Q: What does PBEsol+DMFT give for Co₃PtCu₄ [P2/m, No. 10] (+1.6% biaxial strain in the (001) plane)?
A: The coefficient of the T-linear term in the electronic heat capacity is 192.72 mJ/(mol K²).

Task: estimate the PBEsol+DMFT result for Sr2Ir3Rh [R-3m].
Answer: coefficient of the T-linear term in the electronic heat capacity 15.858 mJ/(mol K²)

Task: estimate the PBEsol+DMFT result for NiVO₄ [P2/c, No. 13].
Answer: coefficient of the T-linear term in the electronic heat capacity 30.672 mJ/(mol K²)

Q: What does PBEsol+DMFT give for tetragonal CrB [I41/amd]?
A: The coefficient of the T-linear term in the electronic heat capacity is 2.978 mJ/(mol K²).

Q: What does PBEsol+DMFT give for V₃Ag₂ [I4/mmm, No. 139]?
A: The coefficient of the T-linear term in the electronic heat capacity is 13.880 mJ/(mol K²).

Task: estimate the PBEsol+DMFT result for Nb2Pt3 [I4/mmm] (on the lattice of Hf2Pt3).
Answer: coefficient of the T-linear term in the electronic heat capacity 15.175 mJ/(mol K²)

Task: estimate the PBEsol+DMFT result for Ni5SbTe2 [I4/mmm] (at 8 GPa).
Answer: coefficient of the T-linear term in the electronic heat capacity 18.344 mJ/(mol K²)

Q: What does PBEsol+DMFT give for the (0001) surface of Nb3C2 [R-3c] (10.0 Å film)?
A: The coefficient of the T-linear term in the electronic heat capacity is 8.310 mJ/(mol K²).